DFT results

We ran LDA on ScSi2 [P6/mmm] and found that its volume of the conventional unit cell is 48.16 Å³, its number of atoms in the cell is 3 and its volume per atom is 16.05 Å³. When NiV2S5 [Cmcm] is calculated with r2SCAN+rVV10, the unit cell volume (32 atoms) is 561.0 Å³. When LiMgMnIn14As16 [C2] is calculated with r²SCAN, the volume of the conventional unit cell is 1810 Å³, the number of formula units Z is 2 and the volume per atom is 27.42 Å³. When CrSnO4 [P213] is calculated with HSE06, the conventional cell volume (Z = 4) is 372.0 Å³.